{"formula": "MoSe2 (molybdenum diselenide)", "sg": "P2_1/m", "case": "-3.6% (001) biaxial strain", "xc": "r²SCAN+D3(BJ)", "longest distance from Se to its first shell of neighbours [Å]": 2.595, "strain normal to the (001) plane [%]": 3.620}